Q: What does r2SCAN+rVV10 give for F-43m BP(110) on P4/nmm SnO(001)?
A: The work of separation is 0.76 J/m2, the smallest cross-interface atomic separation is 2.30 angstrom and the interface dipole potential is 1.62 eV.

Task: estimate the r2SCAN+rVV10 result for cubic InP(100)/cubic NaBr(100).
Answer: work of separation 0.512 J/m2, smallest cross-interface atomic separation 2.94 angstrom and interface dipole potential 1.04 eV

Q: What does r2SCAN+rVV10 give for F-43m InSb(111)A on P63/mmc MoTe2(0001)?
A: The work of separation is 0.327 J/m2 and the smallest cross-interface atomic separation is 3.55 angstrom.

Task: estimate the r2SCAN+rVV10 result for Fm-3m HfC(100) on Fm-3m ZrN(100).
Answer: work of separation 4.25 J/m2, smallest cross-interface atomic separation 2.26 angstrom and ΔΦ (HfC relative to ZrN) 1.96 eV

Q: What does r2SCAN+rVV10 give for Fm-3m HfC(100) on Pm-3m ScPt3(100), fit 2?
A: The work of separation is 2.66 J/m2, the smallest cross-interface atomic separation is 2.19 angstrom and the ΔΦ (HfC relative to ScPt3) is -1.18 eV.

Task: estimate the r2SCAN+rVV10 result for fcc Pt(110)/cubic GaP(110) (remark: this method failed a lab check: work of separation).
Answer: work of separation 3.05 J/m2

Q: What does r2SCAN+rVV10 give for rhombohedral LiPb(10-11)/trigonal PtSe2(0001)?
A: The work of separation is 0.94 J/m2, the smallest cross-interface atomic separation is 2.49 angstrom and the ΔΦ (LiPb relative to PtSe2) is -2.21 eV.

Task: estimate the r2SCAN+rVV10 result for tetragonal CoPt(001)/orthorhombic SrRuO3(010).
Answer: work of separation 4.05 J/m2, smallest cross-interface atomic separation 1.86 angstrom and ΔΦ (CoPt relative to SrRuO3) -0.39 eV

Task: estimate the r2SCAN+rVV10 result for orthorhombic Cu3Sn(100)/rhombohedral PdCoO2(0001).
Answer: work of separation 4.40 J/m2, smallest cross-interface atomic separation 2.58 angstrom and ΔΦ (Cu3Sn relative to PdCoO2) 0.20 eV

Q: What does r2SCAN+rVV10 give for tetragonal Nb4N5(100)/trigonal Ni2In3(10-10)?
A: The work of separation is 1.96 J/m2, the smallest cross-interface atomic separation is 1.82 angstrom and the ΔΦ (Nb4N5 relative to Ni2In3) is -1.20 eV.

Q: What does r2SCAN+rVV10 give for monoclinic TaON(100)/HfO2(001) (Pbca), coincidence cell 3?
A: The work of separation is 3.19 J/m2, the smallest cross-interface atomic separation is 1.96 angstrom and the interface dipole potential is -0.0670 eV.

Q: What does r2SCAN+rVV10 give for P63/mmc Mg(0001) on P42/mnm MgF2(101) (remark: this method failed a lab check: work of separation)?
A: The work of separation is 0.522 J/m2.

Task: estimate the r2SCAN+rVV10 result for hexagonal LaSeF(10-10)/cubic CaSe(100).
Answer: work of separation 0.703 J/m2, smallest cross-interface atomic separation 2.16 angstrom and interface dipole potential 0.400 eV

Q: What does r2SCAN+rVV10 give for fluorite CaF2(111)/rhombohedral Bi2Te3(0001)?
A: The work of separation is 0.20 J/m2, the smallest cross-interface atomic separation is 3.20 angstrom and the interface dipole potential is 0.02 eV.

Q: What does r2SCAN+rVV10 give for orthorhombic Rh2S3(001)/orthorhombic Ag2SeO4(011)?
A: The work of separation is 1.06 J/m2, the smallest cross-interface atomic separation is 2.19 angstrom and the interface dipole potential is -0.05 eV.

Q: What does r2SCAN+rVV10 give for P4/mmm NbRu(101) on P4/mmm TaRu(101)?
A: The work of separation is 5.42 J/m2, the smallest cross-interface atomic separation is 2.59 angstrom and the ΔΦ (NbRu relative to TaRu) is -0.176 eV.

Task: estimate the r2SCAN+rVV10 result for hexagonal Ti(0001)/cubic VN(100).
Answer: work of separation 4.20 J/m2, smallest cross-interface atomic separation 1.98 angstrom and ΔΦ (Ti relative to VN) 0.94 eV

Q: What does r2SCAN+rVV10 give for orthorhombic Ag3Sn(001)/trigonal Sm2O2Se(01-11) (remark: this method failed a lab check: work of separation)?
A: The work of separation is 0.68 J/m2.

Task: estimate the r2SCAN+rVV10 result for BL Au2Se3O10.
Answer: work of separation 0.389 J/m2, shear stiffness per unit area 33.0 GPa/nm and interlayer distance between facing atomic planes 0.291 angstrom

Task: estimate the r2SCAN+rVV10 result for B2 YAg(110)/orthorhombic W2C(010).
Answer: work of separation 3.97 J/m2, smallest cross-interface atomic separation 2.30 angstrom and ΔΦ (YAg relative to W2C) -1.29 eV

Task: estimate the r2SCAN+rVV10 result for hexagonal Ni3N(10-11)/zinc-blende AlSb(110) (remark: this method failed a lab check: work of separation).
Answer: work of separation 2.83 J/m2

Q: What does r2SCAN+rVV10 give for Li(110) deposited on B-terminated ReB2(0001)?
A: The work of separation is 2.76 J/m2, the effective work of adhesion min(W_sep, 2γ_metal) is 1.10 J/m2, the Young contact angle θ_Y is 0 ° and the interfacial distance is 1.58 angstrom.

Task: estimate the r2SCAN+rVV10 result for fcc Au(111)/4H-CdBr2(0001) [4H polytype] (remark: this method failed a lab check: work of separation).
Answer: work of separation 0.37 J/m2

Task: estimate the r2SCAN+rVV10 result for orthorhombic LaAsTe(101)/hexagonal SrCuAs(10-10).
Answer: work of separation 0.71 J/m2, smallest cross-interface atomic separation 2.39 angstrom and interface dipole potential 0.27 eV

Q: What does r2SCAN+rVV10 give for tetragonal BaTiO3(100)/trigonal La2O2S(01-11)?
A: The work of separation is 1.49 J/m2 and the smallest cross-interface atomic separation is 1.98 angstrom.

Task: estimate the r2SCAN+rVV10 result for Ni(001) deposited on MgAl2O4(001) (remark: this method failed a lab check: a work of adhesion's change between two substrates).
Answer: work of separation 1.16 J/m2, effective work of adhesion min(W_sep, 2γ_metal) 1.16 J/m2 and Young contact angle θ_Y 127 °

Task: estimate the r2SCAN+rVV10 result for body-centered tetragonal In(110)/tetragonal MnIr(110).
Answer: work of separation 2.92 J/m2, smallest cross-interface atomic separation 2.69 angstrom and ΔΦ (In relative to MnIr) -0.805 eV

Task: estimate the r2SCAN+rVV10 result for tetragonal Hf3Ge2(110)/rhombohedral ZnTiO3(10-14) (remark: this method failed a lab check: work of separation).
Answer: work of separation 2.77 J/m2

Task: estimate the r2SCAN+rVV10 result for Pm-3m LaPd3(100) on Fm-3m YP(100).
Answer: work of separation 2.53 J/m2, smallest cross-interface atomic separation 2.71 angstrom and ΔΦ (LaPd3 relative to YP) 0.928 eV

Q: What does r2SCAN+rVV10 give for orthorhombic Ca2Si(001)/rock-salt NaH(100)?
A: The work of separation is 0.448 J/m2, the smallest cross-interface atomic separation is 2.34 angstrom and the interface dipole potential is 1.07 eV.

Q: What does r2SCAN+rVV10 give for cubic TiN(100)/cubic Ge(100) (remark: this method failed a lab check: work of separation)?
A: The work of separation is 1.15 J/m2.

Task: estimate the r2SCAN+rVV10 result for cubic NbC(100)/antifluorite Li2O(111) (remark: this method failed a lab check: work of separation).
Answer: work of separation 0.60 J/m2